{"formula": "VPt2/Ga2AsSb(110) Schottky contact", "xc": "r2SCAN with HSE06 band edges", "remark": "this method failed its lab check", "electron barrier [eV]": 0.18, "hole barrier [eV]": 0.23}
{"formula": "orthorhombic yttrium orthoscandate (YScO3)", "sg": "Ibca", "case": "(111) surface, top layer O, then 2 O", "xc": "r2SCAN", "filled surface states above valence top [eV]": 0.39, "empty surface states below conduction bottom [eV]": 0.28, "tensile surface stress averaged over directions [N/m]": 0.9}
{"formula": "trigonal RbTlSe", "sg": "P3m1", "xc": "r2SCAN+rVV10", "calculated least direct gap with spin-orbit coupling [eV]": 1.65}
{"formula": "tetragonal KNaZnTe2", "sg": "I-4m2", "xc": "WC", "lowest optical phonon at the zone centre (negative if imaginary) [cm⁻¹]": 56.69}
{"formula": "Rb2ZrSe3", "sg": "Cmcm", "xc": "r2SCAN+rVV10", "mean electron effective mass [electron masses]": 0.71}
{"formula": "tetragonal Mn2Fe3Zn", "sg": "P4/mmm", "xc": "r2SCAN", "absorption of a small sphere in water (400 to 700 nm) [μm²/μm³]": 15, "absorption of a small sphere in water (700 to 1350 nm) [μm²/μm³]": 4.0}
{"formula": "Na3Li2ReO6", "sg": "C2/m", "xc": "r2SCAN shifted to the HSE06 gap", "onset of direct absorption at 1 per μm [eV]": 3.92, "calculated onset above band gap [eV]": 0.23, "onset of direct absorption at 10 per μm [eV]": 4.01, "direct absorption at 589 nm [per μm]": 0.00, "efficiency of an ideal solar cell 0.5 μm thick by direct absorption [%]": 0.1}
{"formula": "monoclinic Y2MoO6", "sg": "C2/c", "xc": "r2SCAN", "mean electron effective mass [electron masses]": 12.00}
{"formula": "cubic CrGa4", "sg": "Im-3m", "xc": "r2SCAN", "remark": "without LO-TO splitting", "highest zone-center phonon frequency [cm⁻¹]": 341}
{"formula": "LaMoO4F", "sg": "P21/c", "xc": "r2SCAN", "mean Bader charge (La) [e]": 2.33, "mean Bader charge (Mo) [e]": 2.76, "mean Bader charge (O) [e]": -1.07, "mean Bader charge (F) [e]": -0.79}
{"formula": "InGaN (In content 6.25%)–InGaN (In content 25%) heterointerface, pseudomorphic on In0.0625Ga0.9375N(0001)", "xc": "HSE06 + spin-orbit coupling", "remark": "this method failed a lab check: barrier for holes", "hole barrier from the first layer into the second [eV]": -0.183}
{"formula": "triclinic C18H12O6Si", "sg": "P-1", "xc": "r2SCAN+rVV10", "formation energy [eV per atom]": -0.30}
{"formula": "tetragonal SrCa3Zn4", "sg": "P4/mmm", "xc": "r2SCAN", "wavelength (dip in reflectance) [nm]": 660, "reflectance (dip in reflectance) [%]": 48}
{"formula": "monoclinic Ca6SeS5", "sg": "C2/m", "xc": "PBEsol", "hole mass (harmonic mean over directions) [m_e]": 0.458, "shear modulus (Hill average) [GPa]": 40.61, "Young's modulus (Hill average) [GPa]": 99.32, "highest zone-centre vibration of the computed cell [cm⁻¹]": 274.1, "Poisson's ratio (Hill average)": 0.223, "longitudinal speed of sound in a polycrystal [km/s]": 6.257}
{"formula": "tetragonal HfNb4N5 (100) surface", "sg": "I4/m", "case": "slab thickness = 7.0 Å", "xc": "HSE06", "density of states within about 0.2 eV of the Fermi level [states/eV per atom]": 0.294}
{"formula": "tetragonal CuNbO4", "sg": "I4/mcm", "xc": "r2SCAN", "calculated band gap [eV]": 0.13}
{"formula": "orthorhombic Cu3NbTe2Se2", "sg": "Cmm2", "xc": "r2SCAN+rVV10 and r2SCAN", "elastic constant (C11) [GPa]": 88.5, "elastic constant (C12) [GPa]": 24.4, "elastic constant (C13) [GPa]": 21.4, "elastic constant (C22) [GPa]": 68.8, "elastic constant (C23) [GPa]": 19.6, "elastic constant (C33) [GPa]": 78.0}
{"formula": "Y6InAs2Te3", "sg": "C2/m", "xc": "r2SCAN+rVV10", "unscreened plasma energy of free electrons [eV]": 2.80, "least unscreened plasma energy over polarisations [eV]": 2.39, "lowest plasmon [eV]": 15.57, "sunlight absorbed by an opaque piece [%]": 61, "daylight through a 10 nm film [%]": 52, "width of hyperbolic range [eV]": 0.00}
{"formula": "AgTaO3/PbTiO3 on CaTiO3(001)", "xc": "a dielectric-dependent hybrid + spin-orbit coupling", "remark": "this method failed a lab check: barrier for electrons", "electron barrier from the first layer into the second [eV]": -0.195}
{"formula": "wurtzite-kesterite CZSiS", "case": "T/K = 600", "xc": "r2SCAN", "cubic forces at classical thermal displacements percent of harmonic": 28, "four phonon percent of heat carrying phonons scattering": 22, "tunnelling percent of conductivity": 8}
{"formula": "monoclinic Ga4SiSe7", "sg": "Pc", "xc": "r2SCAN+rVV10", "field gradient Vzz (Si) [×10²¹ V/m²]": -4.01, "field gradient's asymmetry (Si)": 0.30}
{"formula": "hexagonal Ti3Fe3Ge2Si", "sg": "P-62m", "xc": "r2SCAN", "plasma frequency [eV]": 2.15, "rms Fermi velocity [×10⁵ m/s]": 2.19, "resistivity times mean free path [×10⁻¹⁶ Ω m²]": 25.2, "lowest plasma frequency [eV]": 1.66, "highest plasma frequency [eV]": 2.89, "resistivity times mean free path along best axis [×10⁻¹⁶ Ω m²]": 14.9}
{"formula": "tetragonal Li2MnTiO4", "sg": "I-4m2", "xc": "r2SCAN+U", "calculated least direct gap [eV]": 0.56}
{"formula": "NbMo2C", "sg": "Cmcm", "xc": "r2SCAN", "lowest optical phonon at the zone centre (negative if imaginary) [cm⁻¹]": 115.1}